Calculated properties

According to DFT (LDA), rock-salt KI has a unit cell volume (Z = 4) of 316.2 Å³.

According to DFT (PBEsol), TiAg3 [I4/mmm] has a cell volume V (Z = 2) of 131.7 Å³.

At the DFT (PBEsol) level, CoGa2O4 [Imma] shows a cell volume V of 283.4 Å³ and a number of atoms in the cell of 28.

At the SevenNet-0 (machine-learned potential) level, Pb<sub>7</sub>S<sub>3</sub>Se<sub>3</sub>Te [#160] shows a unit-cell volume (hexagonal axes, 42 atoms) of 1238 Å³.

At the DFT (PBE) level, face-centered cubic Zr shows a conventional cell volume (4 atoms) of 92.46 Å³.

According to DFT (PBE), Ag<sub>3</sub>NbO<sub>4</sub> (silver niobium oxide) [#15] has a unit cell volume (32 atoms) of 520.1 Å³.

According to HSEsol, BaH<sub>2</sub> (barium hydride) [#225] has a conventional cell volume (Z = 4) of 245.3 Å³.

At the r2SCAN+rVV10 level, BaCeN<sub>2</sub> (barium cerium nitride) [#194] shows a unit cell volume (Z = 2) of 145.8 Å³.

According to DFT (r2SCAN), Al<sub>4</sub>N<sub>3</sub>P [#6] has a unit cell volume of 99.83 Å³ and a number of atoms in the cell of 8.

At the r2SCAN+rVV10 level, BeGeP<sub>2</sub> [#122] shows a volume of the conventional unit cell of 277.6 Å³, a number of formula units Z of 4 and a volume per atom of 17.35 Å³.

At the hybrid DFT (HSE06) level, BaMg<sub>4</sub>Ga<sub>2</sub>Al intermetallic [#123] shows a volume of the conventional unit cell of 202.0 Å³ and a number of formula units Z of 1.

At the DFT (PBEsol) level, YIr<sub>3</sub>Si<sub>2</sub> (yttrium iridium silicide) [#191] shows a unit cell volume of 95.85 Å³, a number of atoms in the cell of 6 and a volume per atom of 15.97 Å³.

According to r2SCAN+rVV10, SrZnSb<sub>2</sub> (strontium zinc antimonide) [#62] has a unit cell volume (16 atoms) of 441.4 Å³ and a volume per atom of 27.59 Å³.

According to PET-OMAD-S (machine-learned potential), ZrHfO<sub>4</sub> (zirconium hafnium oxide) [#65] has a unit-cell volume of 150.5 Å³ and a number of formula units Z of 2.

According to hybrid DFT (HSE06), Cu<sub>2</sub>SiS<sub>3</sub> [#36] has a conventional cell volume (Z = 4) of 428.6 Å³ and a volume per atom of 17.86 Å³.

According to DFT (PBEsol), Re<sub>2</sub>MnB (rhenium manganese boride) [#63] has a unit-cell volume (Z = 4) of 181.0 Å³.